Al2GeO5 (space group Cmcm, #63), temperature: 300, carriers: holes, doping: 19 / AMSET in r2SCAN with spin-orbit coupling / p-type carrier mobility at 300 K computed with AMSET 10 cm2/V·s / Seebeck coefficient calculated with AMSET at 300 K and a hole concentration of 10¹⁹ cm⁻³ 451 uV/K / p-type PF_max (AMSET, 300 K) 21.3 μW/(cm K²)